{"formula": "ILi3Ni3O8", "sg": "R-3m", "xc": "r2SCAN+U", "energy above hull [meV/atom]": 55, "density [g/cm³]": 4.94, "formation energy with spin-orbit coupling [eV/atom]": -1.337}
{"formula": "ordered W0.75Mo0.25Te0.5Se1.5", "sg": "P-6m2", "xc": "r2SCAN and r2SCAN+rVV10", "remark": "signs depend on the cell's orientation", "electrons' part of the Pockels coefficient (r22) [pm/V]": -0.06}
{"formula": "NiC4O4·6H2O", "sg": "P2_1/c", "xc": "r2SCAN+U+rVV10", "field gradient Vzz (Ni) [×10²¹ V/m²]": 1.61, "field gradient's asymmetry (Ni)": 0.78, "quadrupole coupling size (Ni) [MHz]": 6.31, "highest NQR line (Ni) [MHz]": 3.46}
{"formula": "Al4Cu3NiRh4", "sg": "Amm2", "xc": "vdW-DF", "remark": "doubtful: it includes the strain energy of another functional's geometry", "energy of formation [eV per atom]": -0.27}
{"formula": "alpha-Ga4GeO8", "case": "gallium antisite on the germanium site (Ga_Ge)", "xc": "DD-RSH-CAM", "remark": "further charges may be stable", "transition level above valence band (+1/0) [eV]": 1.63, "transition level below conduction band (+1/0) [eV]": 4.33, "transition level above valence band (0/-1) [eV]": 2.28, "transition level below conduction band (0/-1) [eV]": 3.67}
{"formula": "MgHg2ZnTe4", "sg": "I-42m", "xc": "r2SCAN+rVV10", "calculated band gap [eV]": 0.80}
{"formula": "CuLa3O6", "sg": "P2/m", "xc": "r2SCAN", "field gradient Vzz (Cu) [×10²¹ V/m²]": -11.2, "field gradient's asymmetry (Cu)": 0.08, "quadrupole coupling size (Cu) [MHz]": 59.8, "highest NQR line (Cu) [MHz]": 29.9}
{"formula": "La2Cu5Al5", "sg": "Pmmm", "xc": "r2SCAN", "interband ε2 (0.5 eV)": 33, "interband ε2 (0.75 eV)": 20, "interband ε2 (1 eV)": 19, "interband ε2 (1.25 eV)": 23, "interband ε2 (1.5 eV)": 28, "interband ε2 (2 eV)": 23}
{"formula": "Al8MgY3", "sg": "R3m", "xc": "r2SCAN", "shear modulus [GPa]": 43.0, "Young's modulus [GPa]": 109, "Poisson ratio": 0.27, "density [g/cm³]": 3.55, "hydrostatic bulk modulus [GPa]": 80.9, "universal anisotropy index": 0.50}
{"formula": "Ca2MgNi9", "sg": "R-3m", "xc": "r2SCAN", "plasma frequency [eV]": 3.23, "rms Fermi velocity [×10⁵ m/s]": 2.82, "resistivity times mean free path [×10⁻¹⁶ Ω m²]": 15.1, "lowest plasma frequency [eV]": 2.62, "highest plasma frequency [eV]": 3.49, "resistivity times mean free path along best axis [×10⁻¹⁶ Ω m²]": 13.1}
{"formula": "Au2GaInY", "sg": "P4/nmm", "xc": "r2SCAN", "colour CIELAB (L*)": 75, "colour CIELAB (a*)": 3, "colour CIELAB (b*)": 2, "colour CIELAB (C*)": 4}
{"formula": "C2H3KS3", "sg": "P2_1/c", "xc": "r2SCAN+rVV10", "bulk over shear modulus": 1.92, "longitudinal sound speed [km/s]": 3.44, "transverse sound speed [km/s]": 1.91, "mean sound speed [km/s]": 2.12, "Debye temperature [K]": 244, "minimum lattice thermal conductivity [W/(m K)]": 0.60}
{"formula": "Cl7Cu4Rb", "sg": "Pmn2_1", "xc": "r2SCAN+U+rVV10", "field gradient Vzz (Rb) [×10²¹ V/m²]": -0.78, "field gradient's asymmetry (Rb)": 0.75, "quadrupole coupling size (Rb) [MHz]": 2.52, "highest NQR line (Rb) [MHz]": 1.37}
{"formula": "iridium(III) bromide", "sg": "C2/m", "case": "p-type carriers", "xc": "HSE06 + spin-orbit coupling", "Seebeck coefficient at 600 K (doping 1e+18 per cm³) [μV/K]": 771, "Seebeck coefficient at 600 K (doping 1e+19 per cm³) [μV/K]": 573, "Seebeck coefficient at 600 K (doping 1e+20 per cm³) [μV/K]": 375, "Seebeck coefficient at 600 K (doping 1e+21 per cm³) [μV/K]": 179}
{"formula": "ordered Ga0.5Al0.25In0.25O", "sg": "R-3m", "case": "m/n superlattice, m = 2, n = 2", "xc": "r2SCAN", "density of states within about 0.4 eV of the Fermi level [states/eV per atom]": 0.059}
{"formula": "CuIn4SbS8", "sg": "R3m", "xc": "HSE06 + spin-orbit coupling", "undoped Seebeck coefficient with scattering by density of states (300 K) [μV/K]": -548, "undoped Seebeck coefficient with scattering by density of states (600 K) [μV/K]": -271, "undoped Seebeck coefficient with scattering by density of states (900 K) [μV/K]": -189}
{"formula": "LiNbO3-type magnesium metastannate", "xc": "r2SCAN", "energy of formation [eV per atom]": -2.32}
{"formula": "Al3Ba2Ga4Zn", "sg": "P-4m2", "xc": "r2SCAN", "bulk modulus [GPa]": 54}
{"formula": "ordered AgGaSe0.5S1.5", "sg": "C2", "xc": "r2SCAN", "remark": "signs depend on the cell's orientation", "second-harmonic coefficient (d23) [pm/V]": 18.3, "second-harmonic coefficient (d14) [pm/V]": 13.5, "second-harmonic coefficient (d16) [pm/V]": -11.8, "second-harmonic coefficient (d22) [pm/V]": 3.92}
{"formula": "ZrAuCu2", "sg": "Pmm2", "case": "on the lattice of ZrAuAg2", "xc": "WC", "density of states within about 0.2 eV of the Fermi level [states/eV per atom]": 0.634, "mean Fermi velocity [10⁵ m/s]": 4.418}
{"formula": "F5FeMn", "sg": "C2/c", "xc": "HSE06", "calculated least direct gap [eV]": 2.73}
{"formula": "monoclinic zirconia", "sg": "P2_1/c", "case": "pair made of a substitutional chlorine impurity at the oxygen site and a substitutional magnesium impurity at the zirconium site (Cl_O–Mg_Zr)", "xc": "HSE06", "remark": "the host may rearrange around Cl_O–Mg_Zr(+1)", "metastable transition level above valence band (+2/+1) [eV]": 0.25, "metastable transition level below conduction band (+2/+1) [eV]": 4.96, "metastable transition level above valence band (+1/0) [eV]": 1.51, "metastable transition level below conduction band (+1/0) [eV]": 3.70}
{"formula": "Co2Ni5Pd2", "sg": "C2/m", "xc": "r2SCAN", "magnetisation [T]": 0.92, "spin polarisation at Fermi level [%]": -70}
{"formula": "AgCuNiF6", "sg": "P-1", "xc": "r2SCAN+U", "nearest neighbours (Cu–F) [Å]": 1.87, "nearest neighbours (Ni–F) [Å]": 1.99, "nearest neighbours (Ag–F) [Å]": 2.11}
{"formula": "Hg2P2Se6", "sg": "C2/c", "case": "substitutional chlorine impurity at the selenium site (Cl_Se), crystallographic site 8f, atomic coordinates (0.21, 0.11, 0.16)", "xc": "DD-RSH-CAM", "transition level above valence band (+1/-1) [eV]": 1.46, "transition level below conduction band (+1/-1) [eV]": 0.67}
{"formula": "InVO4", "sg": "Cmcm", "case": "Cl on O's site, site 8f at 0 0.25 0.05", "xc": "r2SCAN with HSE06 band edges", "remark": "further charges may be stable", "transition level above valence band (+1/0) [eV]": 3.07, "transition level below conduction band (+1/0) [eV]": 1.64}
{"formula": "Ag3Zn4Ga", "sg": "P4/mmm", "xc": "r2SCAN", "density [g/cm³]": 8.67}
{"formula": "Ba4IrSn", "sg": "C2/c", "xc": "r2SCAN", "field gradient Vzz (Sn) [×10²¹ V/m²]": 11.7, "field gradient's asymmetry (Sn)": 0.37}
{"formula": "K3LaU2S6", "sg": "C2/m", "xc": "r2SCAN+rVV10", "volume [Å³ per atom]": 27.6}
{"formula": "C3FS4Sc8", "sg": "R-3m", "xc": "r2SCAN", "mean interband ε2 from 800 to 2500 nm": 9.0}
{"formula": "Ag3Cu2La2", "sg": "C2/m", "xc": "r2SCAN", "mean Bader charge (La) [e]": 1.38, "mean Bader charge (Cu) [e]": -0.59, "mean Bader charge (Ag) [e]": -0.53}
{"formula": "Ca2MgPtAl3Ge2", "sg": "Amm2", "xc": "r2SCAN", "plasma frequency [eV]": 3.64, "rms Fermi velocity [×10⁵ m/s]": 5.90, "resistivity times mean free path [×10⁻¹⁶ Ω m²]": 23.6, "lowest plasma frequency [eV]": 3.48, "highest plasma frequency [eV]": 3.74, "resistivity times mean free path along best axis [×10⁻¹⁶ Ω m²]": 21.9}